r2SCAN, for the best-conducting or the mean polarisation gives trigonal Al3N11Zr7 in P31m (wavelength: 555, thickness: 200) (remark: above a zero of ε1 at 0.43 eV that is too damped to count) a lowest plasmon energy for the electric field along the most conductive direction or averaged over directions of 16.06 eV.
PBEsol, for the best-conducting or the mean polarisation gives tetragonal Re3TiW6 in P4/mmm (wavelength: 633, thickness: 10) (remark: above a zero of ε1 at 0.47 eV that is too damped to count) a lowest plasmon energy for the electric field along the most conductive direction or averaged over directions of 15.48 eV.
r2SCAN, for the best-conducting or the mean polarisation predicts that orthorhombic HgHo2Pb3 in Cmmm has a lowest plasmon energy for the electric field along the most conductive direction or averaged over directions of 13.06 eV.
r2SCAN, for the best-conducting or the mean polarisation gives tetragonal Ba4RuSi in P4/nmm (wavelength: 633, thickness: 10) (remark: above a zero of ε1 at 0.18 eV that is too damped to count) a lowest plasmon energy for the electric field along the most conductive direction or averaged over directions of 6.03 eV.
r2SCAN, for the best-conducting or the mean polarisation predicts that cubic Ge6Ir7Y4 in Im-3m (remark: above a zero of ε1 at 0.65 eV that is too damped to count) has a lowest plasmon energy for the electric field along the most conductive direction or averaged over directions of 17.48 eV.
r2SCAN, for the best-conducting or the mean polarisation gives triclinic S32Zr23 in P1 (remark: above a zero of ε1 at 0.85 eV that is too damped to count) a lowest plasmon energy for the electric field along the most conductive direction or averaged over directions of 20.03 eV.